Calculated properties

MS2 run on YRu2AsSi (space group I4mm) finished: cell volume V = 167.4 Å³, number of formula units Z = 2
MACE-MPA-0 (machine-learned potential) run on MnFeNi2 (space group P4mm) finished: unit-cell volume (4 atoms) = 45.33 Å³
r2SCAN run on Rb2KInH6 (space group Fm-3m) finished: volume of the conventional unit cell (40 atoms) = 722.8 Å³
r2SCAN run on MnCo2Al3 (space group P4/mmm) (remark: doubtful: the cell isn't fully relaxed) finished: conventional cell volume = 72.09 Å³, number of atoms in the cell = 6
PBEsol run on Ba2CoAgN (space group P4/mmm) finished: unit cell volume (Z = 1) = 113.8 Å³
r2SCAN+rVV10 run on Cs₂PoO₃ (space group No. 147) finished: unit-cell volume = 310.2 Å³, number of atoms in the cell = 12, volume per atom = 25.85 Å³
r2SCAN+rVV10 run on HgPt2I6 (space group P1) finished: volume of the unit cell (18 atoms) = 606.6 Å³, volume per atom = 33.70 Å³
r2SCAN run on Lu₇AlC₂ (space group No. 225) finished: unit cell volume = 894.8 Å³, number of atoms in the cell = 40
PBEsol run on V₂Se₃ (space group No. 11) finished: cell volume V = 171.3 Å³, number of formula units Z = 2, volume per atom = 17.13 Å³
r2SCAN run on NbNiSi (space group No. 216) finished: cell volume V = 179.5 Å³, number of formula units Z = 4, volume per atom = 14.96 Å³
PBEsol run on K₃Mo₂O₇Br (space group No. 194) finished: volume of the unit cell = 482.6 Å³, number of formula units Z = 2
r2SCAN+rVV10 run on LiHfPtGa (space group F-43m) finished: unit cell volume = 243.9 Å³, number of atoms in the cell = 16, volume per atom = 15.24 Å³
PBEsol run on MgZnGa (space group No. 194) finished: unit cell volume = 103.0 Å³, number of atoms in the cell = 6
PBEsol run on HfSc₃Ge₄Sb₄ (space group No. 107) finished: unit-cell volume = 495.7 Å³, number of atoms in the cell = 24
PBE run on Cs2BaPbCl6 (space group P4/mmm) finished: volume of the conventional unit cell = 409.9 Å³, number of formula units Z = 1
PBEsol+D3 run on Rb₂Te (space group No. 129) finished: unit cell volume (6 atoms) = 268.7 Å³, volume per atom = 44.78 Å³
r2SCAN run on MgCdSTe (space group No. 160) finished: unit cell volume (hexagonal axes) = 695.7 Å³, number of formula units Z = 6
r2SCAN run on Sc₂In₂N₃ (space group No. 164) finished: unit-cell volume = 106.3 Å³, number of atoms in the cell = 7
AM05 run on Cs₂SnGeCl₆ (space group No. 6) finished: volume of the unit cell = 341.1 Å³, number of formula units Z = 1, volume per atom = 34.11 Å³
PBEsol run on AuSi (space group No. 71) finished: cell volume V (Z = 4) = 139.3 Å³, volume per atom = 17.41 Å³
r2SCAN run on SnZn₃TeSe₃ (space group No. 6) finished: cell volume V = 211.9 Å³, number of atoms in the cell = 8
LDA run on TaRe2S5Se (space group P3m1) (remark: doubtful) finished: unit-cell volume = 155.5 Å³, number of formula units Z = 1
r2SCAN run on PtInSi2 (space group P21/m) finished: unit cell volume (Z = 8) = 606.1 Å³
r2SCAN run on La₂Co₁₅Al₂ (space group No. 166) finished: cell volume (hexagonal axes) = 763.8 Å³, number of formula units Z = 3